Simulation summary

| Crystal | Space group | Method | n(Cl 3p) per atom summed over filled states | Mean energy of the filled chlorine 3p states measured from the Fermi level [eV] |
|---|---|---|---|---|
| Rb3Ag2HgCl9 | P-3m1 | r2SCAN+rVV10 | 5.6 | -2.42 |